Simulation summary

r2SCAN+rVV10 predicts that a random mixed crystal of CdSe0.514Te0.486 in F-43m, cubic has a mixing enthalpy ΔH_mix of 9.9 meV atom⁻¹, an enthalpic interaction parameter of 0.080 eV per shared site, a ρ of 5.71 g/cm³ and a volume expansion relative to Vegard's rule of -0.2 %.
r2SCAN gives Cl2Yb in Pbca, orthorhombic (at a temperature of 300 K) a median mean free path of heat carriers of 20 nm, a thermal-conductivity-weighted median phonon group velocity of 1.7 km s⁻¹ and a median lifetime of heat-carrying phonons of 12 ps.
HSE06 predicts that GaIrS in Pmn21, orthorhombic has an ε∞ of 14.8, a refractive index of 3.84, a linear birefringence of 0.326, an optical reflectivity at photon energies below Eg of 0.345 and a high-frequency polarizability α∞ of 9.58 Å³ per formula unit.
r2SCAN gives Ge3S2Se2Sn in R3m, rhombohedral (remark: doubtful: it relaxed to a cell whose proportions differ from the given one's by over 8%) a lowest zone-center optical phonon frequency (negative if imaginary) of 40.34 cm^-1.
r2SCAN gives Ga4In3 in I4/mmm, tetragonal a real part of the dielectric function at 633 nm of -50 and an optical dielectric constant (imaginary part, 633 nm) of 17.
HSE06 predicts that Cl6Ti2V in C2/m, monoclinic has a largest absolute integrated magnetization in any V atomic sphere of 2.49 Bohr magnetons and a largest absolute integrated magnetization in any Ti atomic sphere of 1.53 Bohr magnetons.
r2SCAN+rVV10 gives C8H12FeKN8 in C2/c a 11 component of the elastic stiffness tensor in Voigt notation of 26.5 GPa, a 12 component of the elastic stiffness tensor in Voigt notation of 5.3 GPa, a 13 component of the elastic stiffness tensor in Voigt notation of 13.1 GPa, a 22 component of the elastic stiffness tensor in Voigt notation of 22.1 GPa, a 23 component of the elastic stiffness tensor in Voigt notation of 10.6 GPa and a 33 component of the elastic stiffness tensor in Voigt notation of 36.8 GPa.
r2SCAN+rVV10 predicts that S4SnSr2 in Ama2, orthorhombic has a vib. free energy (50 K) of 32 meV atom⁻¹, a vib. free energy (100 K) of 28 meV atom⁻¹, a vib. free energy (200 K) of 7 meV atom⁻¹, a vib. free energy (298 K) of -24 meV atom⁻¹, a vib. free energy (600 K) of -161 meV atom⁻¹ and a vib. free energy (1000 K) of -402 meV atom⁻¹.
r2SCAN gives BaCuSbTe3 in P21/m, monoclinic a ΔHf of -0.75 eV per atom.
r2SCAN with HSE06's shift predicts that amorphous Ge–Sb–Te (18 at.% Ge, 6 at.% Sb and 76 at.% Te) (remark: a learned potential made the glass) has a refractive index at 1550 nm of 4.520.
r2SCAN predicts that CoSn2 in Fm-3m, cubic has a D(EF) with spin-orbit interaction of 0.56 per eV per atom.
r2SCAN + SOC gives Zn5TeSe4 in R3m (remark: The undoped crystal's own electrons and holes change the coefficient by 10 μV/K or more up to 10¹⁸ per cm³ at 900 K, and the second set's often at heavier doping and lower temperature too. Those values hang on the gap, and on giving electrons and holes the same relaxation time. r2SCAN usually makes a gap too narrow. HSE06 gives these bands a gap of 1.17 eV) a thermoelectric power of the undoped crystal parallel to the a axis at 600 K of -179 μV/K, a thermoelectric power of the undoped crystal parallel to the a axis at 900 K of -145 μV/K, an intrinsic Seebeck coefficient along the c axis at 600 K of -713 μV/K and an intrinsic Seebeck coefficient along the c axis at 900 K of -521 μV/K.